DFT results

CuNbO3Cl in P-1, no. 2
functional: r2SCAN+U
energy above the hull (EAH): 58 meV atom⁻¹
density: 4.58 g/cm³

zirconium nitride Zr4N3 in P4/mmm, no. 123
functional: PBEsol
enthalpy of formation: -1.7 eV/atom

BaGeSi in Pmmm
functional: r2SCAN
elastic tensor component C11: 109 GPa
elastic tensor component C12: 23.6 GPa
elastic tensor component C13: 28.9 GPa
elastic tensor component C22: 81.8 GPa
elastic tensor component C23: 17.8 GPa
elastic tensor component C33: 39.2 GPa

Hf3SiO8 in P-43m
functional: r2SCAN
enthalpy of formation: -3.6 eV/atom

HfNbRuZn intermetallic in I4/mmm, no. 139, +1.12% shear deformation between [001] and [110]
functional: PBEsol
N(E) within ~0.2 eV of E_F: 0.737 states/eV per atom
strain energy per atom: 0.387 meV atom⁻¹
tangential stress: 0.687 GPa

magnesium tin oxide MgSnO3 in Pnma, no. 62
functional: HSE06
mean atomic volume: 11 Å3/atom

vanadium telluride VTe3 in P21/m, no. 11
functional: r2SCAN+rVV10
DOS at E_F with SOC: 0.44 per eV per atom

YWN3 in R3c
functional: TM
mean atomic volume: 12 Å3/atom